First-principles data

Mn2Zn5, (001) film, about 10 Å thick ({11-23} on the underlying hexagonal axes), with Cr for the outermost Mn | r2SCAN meta-GGA | workfunction: 3.91 eV
ScPdNiGa(110) (space group F-43m), 6.5 Å slab | r2SCAN meta-GGA | workfunction: 4.09 eV
Zr$_2$FeNiIr$_2$Al$_2$(101) (space group P-4m2), half a layer of FeNi termination above 2 Zr | r2SCAN meta-GGA | workfunction: 3.40 eV
Mn2FeAl (space group Pmmm), (100) surface, ending in MnFe over MnAl | r2SCAN meta-GGA | workfunction: 4.10 eV
TaVSi(001) (space group Pnma), 7.8 Å slab | r²SCAN+SOC | workfunction: 4.44 eV
Li$_6$AgCd$_2$(10-10) (space group R-3m) | r2SCAN meta-GGA | workfunction: 3.41 eV
Cr$_2$IrB$_2$(221) (space group Pnnm), Cr$_2$B$_2$ termination above Ir | r2SCAN meta-GGA | workfunction: 4.75 eV
Zr$_2$GeTe(10-10) (space group P6$_3$/mmc) | r2SCAN meta-GGA | workfunction: 3.95 eV
Fe$_2$Al$_3$(101) (space group I4/mmm), half a layer of Al termination above Al and Fe | r2SCAN meta-GGA | workfunction: 4.10 eV
Ho$_2$Cu$_2$In(110) (space group P4/mbm), half a layer of Ho termination above Cu | r2SCAN meta-GGA | workfunction: 3.68 eV
TiNbNi$_2$Zn$_2$, film, in (10-10) orientation,, thickness of about 15 Å, with substitution of the outermost Ni by Co | HSE06 hybrid DFT (remark: doubtful) | workfunction: 4.63 eV
Sr$_2$RhIrO$_6$(001) (space group C2/m), SrO termination above O and Ir | r2SCAN meta-GGA | workfunction: 2.20 eV
PtZn2Ga (space group P63/mmc), (10-12) surface, ending in PtZn over Zn2Ga2 | r2SCAN meta-GGA | workfunction: 4.45 eV
Sr7Bi3O2 (space group I4/mmm), (103) surface, ending in Bi over Sr | r²SCAN+rVV10 | workfunction: 2.60 eV
EuCo$_2$Al$_9$(11-20) (space group P6/mmm), 2 Al termination above EuCo$_2$Al$_3$ | r2SCAN meta-GGA | workfunction: 3.82 eV
alpha-manganese arsenide(10-12) (space group P6$_3$/mmc) | r2SCAN meta-GGA | workfunction: 4.43 eV
rock-salt yttrium arsenide(110) (space group Fm-3m), half a layer of YAs termination above YAs | r2SCAN meta-GGA | workfunction: 4.02 eV
Hf$_2$MoRu(110) (space group P4/mmm), 6.8 Å slab | HSEsol | workfunction: 4.40 eV
ZnSnBi$_2$(001) (space group I-42d), Sn (out of ZnSn) termination above 2 Bi | r²SCAN+rVV10 | workfunction: 4.51 eV
LuNi$_4$Cd(111) (space group F-43m), half a layer of Cd termination above Ni | r2SCAN meta-GGA | workfunction: 4.07 eV
Zn$_3$Al$_5$(001) (space group P4/mmm), Zn termination above Al | r2SCAN meta-GGA | workfunction: 4.45 eV
Li$_5$Mg$_2$Ag$_5$(20-1) (space group C2/m) | r2SCAN meta-GGA | workfunction: 3.10 eV
U$_2$SbN$_2$(101) (space group I4/mmm), U termination above N | r2SCAN meta-GGA | workfunction: 2.74 eV
HfNbSb (space group I4/mmm), (001) surface | r2SCAN meta-GGA | workfunction: 3.40 eV